DFT-r2SCAN predicts that YScO3 (yttrium scandate) in P63/mmc has a conventional cell volume of 135.1 Å³ and a number of formula units Z of 2.
DFT-r2SCAN gives ordered SnSe0.8Te0.2 in Immm a conventional cell volume (20 atoms) of 565.0 Å³ and a volume per atom of 28.25 Å³.
SCAN predicts that Al1 La1 O6 Sn1 Ti1 in F-43m has a conventional cell volume (40 atoms) of 454.1 Å³.
mBEEF predicts that CsCl-type plutonium monosulfide has a conventional cell volume of 40.46 Å³ and a number of formula units Z of 1.
SCAN+rVV10 predicts that As1 Cl3 H4 Pb1 in R3 has a conventional cell volume (hexagonal axes) of 533.0 Å³ and a number of atoms in the cell of 27.
vdW-DF2 gives CrB-type zirconium monosilicide a conventional cell volume (Z = 4) of 149.0 Å³ and a volume per atom of 18.62 Å³.
PET-OMAD-S (machine-learned potential) predicts that Ge1 Si5 in P3m1 has a conventional cell volume (12 atoms) of 245.0 Å³ and a volume per atom of 20.41 Å³.
rev-vdW-DF2 predicts that HfSe2 in C2/m has a conventional cell volume of 451.7 Å³ and a number of atoms in the cell of 18.
PET-OMAD-S (machine-learned potential) predicts that monoclinic tungsten diphosphide has a conventional cell volume (12 atoms) of 173.7 Å³.
DFT-PBEsol gives ordered Sn0.25Ge0.75 in Cc a conventional cell volume of 372.6 Å³ and a number of atoms in the cell of 16.
DFT-r2SCAN gives CeZnGeO in P4/nmm a conventional cell volume of 139.4 Å³ and a number of atoms in the cell of 8.
r2SCAN+rVV10 predicts that C10H22Br2N4O2 in P-1 has a conventional cell volume (40 atoms) of 350.8 Å³.
DFT-r2SCAN gives Al2 Pt2 Y1 in P4/nmm a conventional cell volume of 182.1 Å³ and a number of atoms in the cell of 10.
DFT-PBEsol gives Cs2LiGaF6 in Fm-3m a conventional cell volume of 612.7 Å³ and a number of atoms in the cell of 40.
DFT-HSE06 predicts that LaSi in P21/m has a conventional cell volume of 102.6 Å³ and a number of atoms in the cell of 4.
MACE-MPA-0+D3(BJ) (machine-learned potential) predicts that Ag1 C1 N1 O1 in Cmcm has a conventional cell volume (16 atoms) of 248.5 Å³ and a volume per atom of 15.53 Å³.